[r²SCAN+D3] Mg(OH)₂ (space group #31): cell volume V = 75.40 Å³, number of formula units Z = 2
[r²SCAN+rVV10] La₆SnSb₂Te₃ (space group #12): cell volume V = 828.7 Å³, number of atoms in the cell = 24
[r²SCAN] MoOsB₄ (space group #187): cell volume V (Z = 1) = 55.26 Å³, volume per atom = 9.210 Å³
[r²SCAN+D3(BJ)] zinc-blende AlN: cell volume V (8 atoms) = 83.05 Å³
[PW91] WMoC (space group #160): cell volume V (hexagonal axes, 9 atoms) = 112.9 Å³
[r²SCAN] Na2LaAcO4 (space group P21/m): cell volume V (Z = 2) = 272.6 Å³
[GGA-PBE] Ge₅HfN₈ (space group #82): cell volume V (Z = 2) = 348.0 Å³
[r²SCAN] Ni₃In₂O₆ (space group #12): cell volume V = 244.6 Å³, number of formula units Z = 2
[HSE] Pd5Ni (space group P4/mmm) (remark: doubtful): cell volume V (Z = 1) = 87.08 Å³, volume per atom = 14.51 Å³
[AM05] WNbSi2 (space group P4mm): cell volume V (4 atoms) = 57.92 Å³, volume per atom = 14.48 Å³
[r²SCAN+rVV10] GdO(OH) (space group #31): cell volume V = 96.32 Å³, number of formula units Z = 2
[r²SCAN+rVV10] GaAlSb2 (space group R3m): cell volume V (hexagonal axes, 12 atoms) = 346.0 Å³
[WC] Ge5C (space group P3m1): cell volume V (6 atoms) = 115.6 Å³
[DFT-LDA] ordered CdS₀.₅Se₀.₅ (space group #156): cell volume V = 103.8 Å³, number of atoms in the cell = 4
[DFT-LDA] CuAu-ordered GaAlAs₂ (space group #115): cell volume V = 88.64 Å³, number of formula units Z = 1
[DFT-LDA] AsSbSeTe2 (space group P21/m): cell volume V (Z = 2) = 275.4 Å³